First-principles data

With r²SCAN, we obtain for SrMoNO2 [P4/mmm] a cell volume (5 atoms) of 62.57 Å³. Calculations on YCsS2 [R-3m] with PET-OMat-S (machine-learned potential) yield a conventional cell volume (hexagonal axes) of 353.0 Å³ and a number of formula units Z of 3. Calculations on LaMn2AlGaSi [P4mm] with MS-PBEl (remark: doubtful: it relaxed to a cell whose proportions differ from the given one's by over 8%) yield a cell volume V of 116.1 Å³ and a number of atoms in the cell of 6. Calculations on NASICON-type NaTi2As3O12 with r²SCAN yield a cell volume V (hexagonal axes) of 1517 Å³ and a number of atoms in the cell of 108. Calculations on ZnCu4PtPd4 [R3m] with HSE06+D3 yield a cell volume (hexagonal axes, Z = 3) of 385.5 Å³ and a volume per atom of 12.85 Å³. Calculations on AcY2Na3Te6 [C2/m] with r2SCAN+rVV10 yield a unit cell volume (Z = 2) of 788.9 Å³ and a volume per atom of 32.87 Å³. Calculations on CuMoO4 [P21] with r2SCAN+U yield a conventional cell volume of 139.6 Å³ and a number of atoms in the cell of 12. With r²SCAN, we obtain for Cr6V7 [R-3m] a unit cell volume (hexagonal axes) of 493.4 Å³ and a number of formula units Z of 3. With GGA-PBEsol, we obtain for CuAgBr6 [R-3] a unit cell volume (hexagonal axes) of 618.8 Å³ and a number of formula units Z of 3. Calculations on CO2 [R-3c] with r2SCAN+rVV10 yield a unit cell volume (hexagonal axes, 72 atoms) of 968.5 Å³. Calculations on TaPaRb2Se6 [P63mc] with r²SCAN yield a volume of the conventional unit cell (Z = 2) of 633.4 Å³. With r²SCAN, we obtain for Ga4CuLi3Si8O24 [P1] a unit cell volume (40 atoms) of 406.8 Å³. Calculations on PtCs2C2 [P-3m1] with MACE-MPA-0 (machine-learned potential) yield a conventional cell volume of 150.4 Å³ and a number of formula units Z of 1. Calculations on antiperovskite InTi3C [Pm-3m] with MACE-MPA-0 (machine-learned potential) yield a volume of the conventional unit cell of 75.56 Å³ and a number of atoms in the cell of 5. Calculations on Cd6MgS7 [R3m] with r²SCAN yield a conventional cell volume (hexagonal axes, 42 atoms) of 1052 Å³. With r2SCAN+rVV10, we obtain for SnMgSe [Cm] a unit-cell volume (156 atoms) of 4515 Å³. Calculations on MoVN2 [R-3m] with PET-OMat-S (machine-learned potential) yield a cell volume V (hexagonal axes, Z = 3) of 113.8 Å³. Calculations on α-NaOH with HSE06+D3 yield a conventional cell volume of 118.6 Å³ and a number of formula units Z of 4. Calculations on Al5In2P5N2 [R3m] with GGA-PBEsol yield a unit cell volume (hexagonal axes, Z = 3) of 783.9 Å³. With PET-OMat-S+D3(BJ) (machine-learned potential), we obtain for Ga5P3As2 [R3m] a unit cell volume (hexagonal axes, 30 atoms) of 637.3 Å³. Calculations on CdMg2 [Fm-3m] with GGA-PBEsol yield a unit-cell volume (Z = 4) of 295.5 Å³ and a volume per atom of 24.63 Å³. With HSE, we obtain for SnGeSi4 [P3m1] a unit-cell volume of 273.0 Å³, a number of formula units Z of 2 and a volume per atom of 22.75 Å³. With r²SCAN, we obtain for AlInScN3 [P3m1] a cell volume of 161.6 Å³ and a number of atoms in the cell of 12. With r²SCAN, we obtain for PbBePAs [I212121] a volume of the unit cell (16 atoms) of 353.5 Å³. Calculations on WGe2 [I4/mmm] with DFT-LDA yield a unit-cell volume (Z = 2) of 87.65 Å³. Calculations on RbPSe3 [Immm] with MACE-MPA-0 (machine-learned potential) yield a cell volume of 674.2 Å³ and a number of formula units Z of 4. With r²SCAN, we obtain for Cu6Pt3NiSc6 [P-6] a unit-cell volume (Z = 1) of 268.2 Å³. Calculations on ZnRb2SiTe4 [I-42m] with r²SCAN yield a cell volume V (16 atoms) of 549.4 Å³ and a volume per atom of 34.34 Å³. With r²SCAN, we obtain for Ti11Li4B6O12 [P-62m] a cell volume V (33 atoms) of 292.1 Å³. Calculations on SrWO4 [I-42m] with GGA-PBE yield a unit cell volume (Z = 2) of 203.0 Å³. Calculations on Pd4Sr2LiAs3 [P-4m2] with r²SCAN yield a cell volume of 194.2 Å³, a number of formula units Z of 1 and a volume per atom of 19.42 Å³. With TM, we obtain for VTiHfSi2Ge [Pmmn] a cell volume (12 atoms) of 179.9 Å³.